Calculations on monoclinic NaSbS2 (space group C2/c) with HSE06, on the structure from r2SCAN, of the electrons alone, at long wavelengths yield a birefringence in HSE06 of 0.572 and a refractive index in HSE06 of 2.562.
With HSE06, on the structure from r2SCAN, of the electrons alone, at long wavelengths, we obtain for rhombohedral AuCN (space group R3m, no. 160) a birefringence in HSE06 of 0.585 and a refractive index in HSE06 of 1.879.
With HSE06, on the structure from r2SCAN+rVV10, of the electrons alone, at long wavelengths, we obtain for tetragonal Sr₂ZnO₂Cl₂ (space group I4/mmm, no. 139) a birefringence in HSE06 of 0.005 and a refractive index in HSE06 of 1.851.
With HSE06, on the structure from r2SCAN+rVV10, of the electrons alone, at long wavelengths, we obtain for tetragonal SrZnCl₄ (space group I4₁/a, no. 88) a birefringence in HSE06 of 0.018 and a refractive index in HSE06 of 1.721.
Calculations on HT-CuCN (space group R3m) with HSE06, on the structure from r2SCAN, of the electrons alone, at long wavelengths yield a birefringence in HSE06 of 0.492 and a refractive index in HSE06 of 1.812. Experimentally, CuCN (orthorhombic, C2221) has a refractive index of 2.07 (at 589 nm, greatest principal value).
With HSE06, on the structure from r2SCAN, of the electrons alone, at long wavelengths, we obtain for cubic CdO₂ a birefringence in HSE06 of 0.000 and a refractive index in HSE06 of 1.871.
With HSE06, on the structure from r2SCAN, of the electrons alone, at long wavelengths, we obtain for rhombohedral NaAu(CN)₂ (space group R3̄m, no. 166) a birefringence in HSE06 of 0.060 and a refractive index in HSE06 of 1.794.